Q: What does OFR2 give for beta-SrCN₂?
A: The unit cell volume (hexagonal axes) is 202.8 Å³ and the number of formula units Z is 3.

Task: estimate the DFT-r2SCAN result for ordered Si₀.₂₅Sn₀.₇₅O₂ (C2/m).
Answer: unit-cell volume 262.4 Å³ and number of atoms in the cell 24